| Formula | Functional | Remark | κ_L(300 K) [W/mK] |
|---|---|---|---|
| amorphous Co82Ta18 | r2SCAN meta-GGA | a learned potential made the glass; some cells are partly ordered; this method failed its lab check | 0.70 |